Computed values

r2SCAN run on Sr₄AuZn₃ (P4/mmm) finished: volume of the conventional unit cell (8 atoms) = 230.6 Å³, volume per atom = 28.82 Å³
SevenNet-0 (machine-learned potential) run on AgAu2InSn2 (P-4m2) finished: volume of the conventional unit cell (6 atoms) = 145.8 Å³, volume per atom = 24.30 Å³
optPBE-vdW run on BaMgZn₂ (Amm2) finished: volume of the conventional unit cell = 226.2 Å³, number of formula units Z = 2
PBE run on BaCaTi₂O₆ (Fm3̄m) finished: volume of the conventional unit cell = 494.3 Å³, number of atoms in the cell = 40
PET-OMat-S (machine-learned potential) run on Nb₂Mo₃Ru₃ (Cmmm) finished: volume of the conventional unit cell = 251.4 Å³, number of atoms in the cell = 16, volume per atom = 15.72 Å³
r2SCAN run on CoZn3Te4 (P-42m) finished: volume of the conventional unit cell = 224.7 Å³, number of formula units Z = 1
r2SCAN+SOC run on Cu4SnBi (F-43m) finished: volume of the conventional unit cell (24 atoms) = 390.1 Å³
HSE06 run on GeS₂ (Fdd2) (remark: doubtful: it relaxed to a cell whose proportions differ from the given one's by over 8%) finished: volume of the conventional unit cell (Z = 24) = 2078 Å³
rMS-RPBEl run on MgGa₂SeS₂Te (P1) finished: volume of the conventional unit cell = 186.1 Å³, number of atoms in the cell = 7, volume per atom = 26.59 Å³
MACE-MPA-0 (machine-learned potential) run on ZrTiSn (P6̄2m) finished: volume of the conventional unit cell (9 atoms) = 187.6 Å³
r2SCAN run on Ba₆AgAu₂P (R3) finished: volume of the conventional unit cell (hexagonal axes, Z = 3) = 1340 Å³
r2SCAN run on Ti₃Cr₃SiP₂ (P6̄2m) finished: volume of the conventional unit cell = 123.1 Å³, number of atoms in the cell = 9, volume per atom = 13.68 Å³
PBE run on TiW₅N₆ (P3̄1m) finished: volume of the conventional unit cell = 121.2 Å³, number of atoms in the cell = 12, volume per atom = 10.10 Å³
r2SCAN run on Fe₄Co₂GeSi (P4̄m2) finished: volume of the conventional unit cell = 89.20 Å³, number of formula units Z = 1
SCAN run on MgYSc₂O (P4/mmm) finished: volume of the conventional unit cell (5 atoms) = 97.36 Å³
r2SCAN run on AgBi₂PdO₆ (R3) finished: volume of the conventional unit cell (hexagonal axes) = 420.0 Å³, number of formula units Z = 3, volume per atom = 14.00 Å³